Computed values

AgZr4Hf (No. 123) by r²SCAN -> density of states at the Fermi energy including spin-orbit interaction 1.14 per eV per atom
In2MgSeSTe2 (No. 1) by MACE-MPA-0 (machine-learned potential) -> Debye temperature derived from elastic moduli 178.1 K
Al2Pd3Y (No. 191) by PET-OMat-S (machine-learned potential) -> frequency of the lowest Γ-point optical mode (negative values denote imaginary frequencies) -62.66 cm^-1
Ti6C5O (C2/m) by r²SCAN -> Ti 3d PDOS per atom integrated over occupied states 2.7, DOS-weighted average of E − EF over occupied Ti 3d states -3.64 eV, C 2p PDOS per atom integrated over occupied states 3.4, DOS-weighted average of E − EF over occupied C 2p states -3.54 eV, O 2p PDOS per atom integrated over occupied states 5.0, DOS-weighted average of E − EF over occupied O 2p states -6.47 eV